1. Ni3Te4 [C2/m, #12]: r2SCAN+rVV10 net magnetic moment μ 0.0 μ_B/atom
2. ordered Sr0.75Ca0.25O [Pm-3m, #221]: r²SCAN net magnetic moment μ 0.0 μ_B/atom
3. K3VO3 [C2/m, #12]: r2SCAN+U net magnetic moment μ 0.0 μ_B/atom
4. Rh4SnTe3 [P6_3/mmc, #194]: r²SCAN net magnetic moment μ 0.0 μ_B/atom